DFT results

compound; symmetry; functional; remark; result
Sc6RhAu5; Cmmm; r2SCAN; -; "unit cell volume (Z = 2) 454.8 Å³; volume per atom 18.95 Å³"
spinel Cr₂MnS₄; #227; MACE-MPA-0 (machine-learned potential); not the ground state; "volume of the unit cell 1080 Å³; number of formula units Z 8; volume per atom 19.29 Å³"
MnBr3; P-1; r²SCAN+rVV10; -; "unit cell volume (Z = 2) 218.5 Å³; volume per atom 27.31 Å³"
Mn2AgAl3; P4/mmm; r2SCAN; doubtful; "volume of the unit cell 85.95 Å³; number of formula units Z 1; volume per atom 14.32 Å³"